Simulation summary

trigonal Hg$_2$CdSeTe$_2$ [P3m1] was studied in PET-OMat-S (machine-learned potential), where its cell volume V equals 207.4 Å³, its number of formula units Z equals 1 and its volume per atom equals 34.56 Å³.
rhombohedral Zr$_4$Au$_3$Al$_9$ [R32] was studied in r2SCAN, where its unit cell volume (hexagonal axes, 48 atoms) equals 831.8 Å³ and its volume per atom equals 17.33 Å³.
open-framework Si (Si24) was studied in PBE, where its cell volume V equals 528.2 Å³ and its number of atoms in the cell equals 24.
Within mBEEF, orthorhombic PtAu$_5$ [Cmmm] is found to have a unit cell volume of 198.2 Å³ and a number of formula units Z of 2.
cubic Gd$_2$Mo$_3$O$_{12}$ [P2$_1$3] was studied in r2SCAN, where its cell volume equals 1552 Å³ and its number of atoms in the cell equals 68.
Within WC, cubic MgIn$_3$ [Pm-3m] is found to have a unit cell volume of 96.17 Å³ and a number of formula units Z of 1.
xenotime-type LuPO$_4$ was studied in r²SCAN+D4, where its conventional cell volume equals 273.1 Å³ and its number of formula units Z equals 4.
V7Cr [I4/mmm] was studied in optB86b-vdW, where its cell volume V equals 205.9 Å³, its number of formula units Z equals 2 and its volume per atom equals 12.87 Å³.
Within r2SCAN, LaNi2Si [R-3m] is found to have a unit cell volume (hexagonal axes) of 208.3 Å³ and a number of formula units Z of 3.
Sr3ZnO4 [Cmmm] was studied in r2SCAN, where its unit-cell volume equals 250.0 Å³, its number of formula units Z equals 2 and its volume per atom equals 15.62 Å³.
tetragonal RbBr$_2$ [I4/mmm] was studied in PBEsol, where its volume of the conventional unit cell (12 atoms) equals 468.3 Å³ and its volume per atom equals 39.03 Å³.
rhombohedral ZnAlAsSe [R3m] was studied in r2SCAN, where its unit-cell volume (hexagonal axes) equals 273.1 Å³ and its number of atoms in the cell equals 12.
Within CHGNet 0.3.0 (machine-learned potential), rhombohedral AgVO$_3$ [R-3c] is found to have a unit-cell volume (hexagonal axes, 30 atoms) of 326.7 Å³ and a volume per atom of 10.89 Å³.
cubic CaZrO$_3$ [Pm-3m] was studied in PET-MAD-S 1.6 (machine-learned potential), where its cell volume V equals 69.29 Å³, its number of atoms in the cell equals 5 and its volume per atom equals 13.86 Å³.
KLiO [P4/nmm] was studied in r²SCAN+rVV10, where its unit cell volume equals 76.08 Å³ and its number of formula units Z equals 2.
tetragonal TaMn$_2$P$_2$ [I4/mmm] was studied in r2SCAN, where its unit cell volume (Z = 2) equals 124.0 Å³.